Computed values

DD-RSH-CAM predicts that a native Cd interstitial in ordered Cd0.5Zn0.5O (No. 33) (remark: further charges may be stable) has a (+2/+1) thermodynamic transition level above the valence band edge of 2.39 eV, a (+2/+1) thermodynamic transition level below the conduction band edge of 0.07 eV, a (+1/0) thermodynamic transition level above the valence band edge of 2.44 eV and a (+1/0) thermodynamic transition level below the conduction band edge of 0.02 eV. DD-RSH-CAM gives O vacancy in Sr3Sc4O9 (R3) (site 9b at 0.01 0.57 0.03) (remark: The perfect crystal gains by a distortion that a defect or a carrier set off in another calculation, so it is probably unstable at 0 K, and these numbers are for the undistorted form) a (+2/+1) thermodynamic transition level above the valence band edge of 4.51 eV, a (+2/+1) thermodynamic transition level below the conduction band edge of 1.75 eV, a (+1/0) thermodynamic transition level above the valence band edge of 4.98 eV, a (+1/0) thermodynamic transition level below the conduction band edge of 1.29 eV, a (0/−1) thermodynamic transition level above the valence band edge of 5.58 eV and a (0/−1) thermodynamic transition level below the conduction band edge of 0.68 eV. HSE06 gives Si at the Al position in defect chalcopyrite zinc aluminum telluride (site 2c at 0 0.5 0.25) a (+1/0) thermodynamic transition level above the valence band edge of 1.74 eV, a (+1/0) thermodynamic transition level below the conduction band edge of 0.70 eV, a (0/−1) thermodynamic transition level above the valence band edge of 1.85 eV and a (0/−1) thermodynamic transition level below the conduction band edge of 0.60 eV. DD-RSH-CAM gives K at the Ba position in mazorite (barium phosphate) (site 6c at 0 0 0.21) (remark: further charges may be stable) a (0/−1) thermodynamic transition level above the valence band edge of 2.08 eV and a (0/−1) thermodynamic transition level below the conduction band edge of 6.98 eV. r2SCAN with HSE06 band edges predicts that a Si vacancy in Al2Ca3O12Si3 garnet (remark: further charges may be stable) has a (−3/−4) thermodynamic transition level above the valence band edge of 4.85 eV and a (−3/−4) thermodynamic transition level below the conduction band edge of 2.21 eV. HSE06 gives interstitial O in amorphous TeO2 (mean over sites) (remark: this method failed its lab check; a learned potential made the glass) a (0/−1) thermodynamic transition level above the valence band edge of 2.16 eV, a (0/−1) thermodynamic transition level below the conduction band edge of 1.76 eV, a (−1/−2) thermodynamic transition level above the valence band edge of 1.00 eV, a (−1/−2) thermodynamic transition level below the conduction band edge of 2.92 eV, a (0/−2) thermodynamic transition level above the valence band edge of 1.58 eV and a (0/−2) thermodynamic transition level below the conduction band edge of 2.34 eV. HSE06 gives a H interstitial defect in AsCaMgSbSr (No. 36) a (+1/−1) thermodynamic transition level above the valence band edge of 0.63 eV and a (+1/−1) thermodynamic transition level below the conduction band edge of 0.93 eV. r2SCAN gives F on O's site next to interstitial H in HfSiO4 (I41/amd) a (+2/0) thermodynamic transition level above the valence band edge of 3.05 eV. HSE06 gives Br on Se's site in LaCuSe2 (P21/c) (site 4e at 0.41 0.11 0.72) (remark: further charges may be stable) a (+1/0) thermodynamic transition level above the valence band edge of 1.71 eV and a (+1/0) thermodynamic transition level below the conduction band edge of 0.02 eV. r2SCAN with HSE06 band edges gives a Sr vacancy in Ca5O6Sr (No. 12) a (−1/−2) thermodynamic transition level above the valence band edge of 1.38 eV and a (−1/−2) thermodynamic transition level below the conduction band edge of 3.81 eV. r2SCAN with HSE06 band edges gives Cl at the S position in sodium tetrasulfide (No. 122) (site 16e at 0.03 0.25 0.3) (remark: further charges may be stable) a (0/−1) thermodynamic transition level above the valence band edge of 1.69 eV and a (0/−1) thermodynamic transition level below the conduction band edge of 1.41 eV. r2SCAN with HSE06 band edges predicts that interstitial Sm in RbSmO2 (R-3m) (remark: further charges may be stable; 4f levels left out) has a (+3/+2) thermodynamic transition level above the valence band edge of 3.93 eV, a (+3/+2) thermodynamic transition level below the conduction band edge of 1.00 eV, a (+2/+1) thermodynamic transition level above the valence band edge of 4.25 eV and a (+2/+1) thermodynamic transition level below the conduction band edge of 0.68 eV. r2SCAN with HSE06 band edges gives Mg at the Ga position in Ag2BGaS4 (No. 82) a (0/−1) thermodynamic transition level above the valence band edge of 0.14 eV and a (0/−1) thermodynamic transition level below the conduction band edge of 2.68 eV. HSE06 predicts that Al at the Si position in rhombohedral alite (tricalcium silicate) (site 3a at 0 0 0.66) (remark: further charges may be stable; The perfect crystal gains by a distortion that a defect or a carrier set off in another calculation, so it is probably unstable at 0 K, and these numbers are for the undistorted form) has a (0/−1) thermodynamic transition level above the valence band edge of 0.89 eV and a (0/−1) thermodynamic transition level below the conduction band edge of 3.94 eV. r2SCAN predicts that a complex of Hf at the Al position and C at the N position in w-aluminum nitride has a (+3/+1) thermodynamic transition level above the valence band edge of -0.64 eV, a (+1/0) thermodynamic transition level above the valence band edge of 0.57 eV and a (0/−1) thermodynamic transition level above the valence band edge of 4.98 eV. DD-RSH-CAM predicts that C at the Sn position in Ba2Sn (No. 62) (remark: further charges may be stable) has a (+2/0) thermodynamic transition level above the valence band edge of 0.03 eV and a (+2/0) thermodynamic transition level below the conduction band edge of 0.21 eV. PBE0 gives a complex of a H interstitial defect and B at the Be position in wurtzite beryllium oxide (No. 186) (remark: B_Be–H_i(-4) may not be converged) a (−2/−4) thermodynamic transition level above the valence band edge of 8.92 eV. HSE06 predicts that a native Rb interstitial in Be2O10P3Rb (No. 15) (remark: further charges may be stable) has a (+1/0) thermodynamic transition level above the valence band edge of 6.14 eV and a (+1/0) thermodynamic transition level below the conduction band edge of 1.46 eV. HSE06 gives a native O interstitial in NASICON-type rubidium zirconium phosphate a (+1/0) thermodynamic transition level above the valence band edge of 1.17 eV, a (+1/0) thermodynamic transition level below the conduction band edge of 5.16 eV, a (0/−1) thermodynamic transition level above the valence band edge of 3.02 eV, a (0/−1) thermodynamic transition level below the conduction band edge of 3.30 eV, a (−1/−2) thermodynamic transition level above the valence band edge of 3.80 eV and a (−1/−2) thermodynamic transition level below the conduction band edge of 2.53 eV. HSE06 gives a H interstitial defect in huntite C4CaMg3O12 a (+1/−1) thermodynamic transition level above the valence band edge of 3.77 eV and a (+1/−1) thermodynamic transition level below the conduction band edge of 3.26 eV. r2SCAN+rVV10 with HSE06 band edges predicts that F at the Te position in Cu2In2STe3 (No. 5) (site 2a at 0 0.76 0) has a (+1/−1) thermodynamic transition level above the valence band edge of 0.69 eV and a (+1/−1) thermodynamic transition level below the conduction band edge of 0.30 eV. r2SCAN with HSE06 band edges predicts that Tb on Bi's site in BiZn2VO6 (P-1) (remark: 4f levels left out) has a (+1/0) thermodynamic transition level above the valence band edge of 0.84 eV and a (+1/0) thermodynamic transition level below the conduction band edge of 3.21 eV. DD-RSH-CAM gives a Ge-on-N antisite in magnesium germanium nitride (No. 8) (site 2a at 0.2 0 0.09) (remark: further charges may be stable) a (0/−1) thermodynamic transition level above the valence band edge of 2.46 eV and a (0/−1) thermodynamic transition level below the conduction band edge of 0.94 eV. DD-RSH-CAM gives a native H interstitial in yttrium borohydride (No. 226) a (+1/−1) thermodynamic transition level above the valence band edge of 6.07 eV and a (+1/−1) thermodynamic transition level below the conduction band edge of 2.09 eV.